First-principles data

At the r2SCAN meta-GGA level, NaLiPd2F6 (sodium lithium palladium fluoride) in R3 shows a volume of the unit cell (hexagonal axes) of 380.7 Å³ and a number of atoms in the cell of 30.
At the r2SCAN meta-GGA level, vacancy-ordered double perovskite Rb2TiCl6 shows a conventional cell volume (Z = 4) of 993.8 Å³.
At the r2SCAN meta-GGA level, SrRh2As2 (strontium rhodium arsenide) in P2_1/c shows a unit cell volume (20 atoms) of 404.0 Å³ and a volume per atom of 20.20 Å³.
According to DFT (PBEsol), In7P6Sb in R3m has a volume of the unit cell (hexagonal axes, 42 atoms) of 1118 Å³ and a volume per atom of 26.62 Å³.
At the DFT (PBE) level, FeSeS in Pmn2_1 shows a unit cell volume of 91.69 Å³ and a number of atoms in the cell of 6.
At the r2SCAN meta-GGA level, CoCu2AuIn2 in P-4m2 shows a unit cell volume (6 atoms) of 96.93 Å³ and a volume per atom of 16.15 Å³.
At the r2SCAN meta-GGA level, Pd6Ga2O9 (palladium gallium oxide) in F222 shows a cell volume V of 854.1 Å³ and a number of atoms in the cell of 68.
According to PET-OMat-S (machine-learned potential), Cd2Bi in Fd-3m has a unit cell volume (24 atoms) of 626.1 Å³.
According to vdW-DF-cx, Na2CdGe2S6 in Cc has a conventional cell volume of 1055 Å³, a number of formula units Z of 4 and a volume per atom of 23.98 Å³.
According to DFT (PBEsol), RuNi2Si6 (ruthenium nickel silicide) in P-3m1 has a unit cell volume (9 atoms) of 122.4 Å³ and a volume per atom of 13.60 Å³.
According to AM05, LaTaN2O in P3_221 has a cell volume V of 197.3 Å³ and a number of formula units Z of 3.
According to r2SCAN meta-GGA, Cu2SnTe3 in Cm has a volume of the conventional unit cell of 344.5 Å³ and a number of atoms in the cell of 12.
At the DFT-LDA level, In2Ga2P3Sb in Cmm2 shows a volume of the unit cell (16 atoms) of 385.4 Å³.
At the r2SCAN meta-GGA level, FePS in P2_1/c shows a conventional cell volume of 156.1 Å³ and a number of atoms in the cell of 12.
According to vdW-DF-cx, orthorhombic SnF2 has a unit-cell volume of 207.6 Å³, a number of formula units Z of 4 and a volume per atom of 17.30 Å³.
According to HSE06 hybrid DFT, BaIn2O4 in Fd-3m has a unit cell volume (Z = 8) of 893.8 Å³ and a volume per atom of 15.96 Å³.
According to r2SCAN meta-GGA, intermetallic La4Mg3Al in R-3m has a unit cell volume (hexagonal axes, Z = 3) of 728.2 Å³.
At the DFT (PBE) level, hexagonal LiIO3 shows a cell volume (Z = 2) of 139.4 Å³.
At the r2SCAN meta-GGA level, intermetallic Ag3Au2Zn9 in C2/m shows a cell volume V (28 atoms) of 443.2 Å³ and a volume per atom of 15.83 Å³.
At the HSE06 hybrid DFT level, Cs3TlF4 in R3m shows a unit cell volume (hexagonal axes, 24 atoms) of 657.5 Å³.
At the DFT (PBEsol) level, Al3B5P5As3 in P3m1 shows a unit cell volume (Z = 1) of 246.2 Å³.
According to r2SCAN+rVV10, La4BiSbSe2 in P2/m has a volume of the unit cell of 254.0 Å³ and a number of atoms in the cell of 8.
At the MS-PBEl level, CrGe (chromium germanide) in P2_13 shows a volume of the conventional unit cell of 109.8 Å³, a number of formula units Z of 4 and a volume per atom of 13.73 Å³.
According to HSE06 hybrid DFT, Ga3AlNAs3 in Cm has a cell volume V (16 atoms) of 311.2 Å³.
According to SCAN, InAuSb2 in P-4m2 has a volume of the conventional unit cell of 124.7 Å³ and a number of atoms in the cell of 4.
At the r2SCAN meta-GGA level, intermetallic LuTiSn in P4/nmm shows a unit-cell volume (Z = 2) of 137.6 Å³.
According to r2SCAN meta-GGA, TiNiAs (titanium nickel arsenide) in Pnma has a unit cell volume of 163.3 Å³, a number of atoms in the cell of 12 and a volume per atom of 13.61 Å³.
According to r2SCAN meta-GGA, intermetallic LiNbIrTl in F-43m has a cell volume of 259.8 Å³ and a number of formula units Z of 4.
At the r2SCAN meta-GGA level, rock-salt ZrC shows a volume of the conventional unit cell of 104.7 Å³, a number of atoms in the cell of 8 and a volume per atom of 13.09 Å³.
According to DFT (PBE), WTe2 in Pmn21 has a unit cell volume of 354.5 Å³ and a number of atoms in the cell of 12.
At the DFT (PBE) level, GaAlSb2 (gallium aluminum antimonide) in R3m shows a conventional cell volume (hexagonal axes) of 359.9 Å³ and a number of formula units Z of 3.
At the DFT (PBEsol) level, alpha-GeTe in R3m shows a conventional cell volume (hexagonal axes) of 164.5 Å³ and a number of atoms in the cell of 6.